Calculated properties

compound; symmetry; method; result; lab value
Sr4CaO5; I4/m; DFT-HSE06; "single-crystal elastic constant C33 180.4 GPa; single-crystal elastic constant C44 60.33 GPa; νH 0.234; longitudinal sound speed in the polycrystalline material 6.131 km/s; transverse wave speed cT in a polycrystalline solid 3.615 km/s; θD^el 468.8 K"; -
antifluorite Mg2Ge; Fm-3m; AM05; "single-crystal elastic constant C33 112 GPa; single-crystal elastic constant C44 43.6 GPa; single-crystal elastic constant C66 43.6 GPa"; C44 47 GPa (single crystal, 298 K, adiabatic)
Cr; Im-3m; AM05; "single-crystal elastic constant C33 540 GPa; single-crystal elastic constant C44 108 GPa; single-crystal elastic constant C66 108 GPa"; C44 100.8 GPa (bcc, single crystal, 298 K, adiabatic)
TiCrMo2N4; P-3m1; HSE12s; "single-crystal elastic constant C33 814.5 GPa; single-crystal elastic constant C44 224.6 GPa; νH 0.227; longitudinal sound speed in the polycrystalline material 9.152 km/s; transverse wave speed cT in a polycrystalline solid 5.440 km/s; θD^el 851.3 K"; -
Zn2PCl; I-42d; DFT-PBEsol; "single-crystal elastic constant C33 79.03 GPa; single-crystal elastic constant C44 24.15 GPa; frequency of the highest optical mode at Γ in the computed cell 412.1 cm-1; νH 0.338"; -
Ga2CdSc2; P4/mbm; DFT-PBEsol; "single-crystal elastic constant C33 90.21 GPa; single-crystal elastic constant C44 78.92 GPa; νH 0.285; longitudinal sound speed in the polycrystalline material 4.827 km/s; transverse wave speed cT in a polycrystalline solid 2.646 km/s; θD^el 328.9 K"; -
InPd2; R3m; DFT-PBEsol; "single-crystal elastic constant C33 276.6 GPa; single-crystal elastic constant C44 61.23 GPa; unscreened plasma energy averaged over polarisation directions 5.970 eV; bare in-plane plasma frequency ωp,ab 5.982 eV; free-carrier plasma energy in the c direction 5.945 eV; directionally averaged resistivity–mean free path product 10.09 10⁻¹⁶ Ω m²"; -
MoNbSe3Te; P3m1; rVV10; "single-crystal elastic constant C33 55.87 GPa; single-crystal elastic constant C44 9.67 GPa; νH 0.283"; -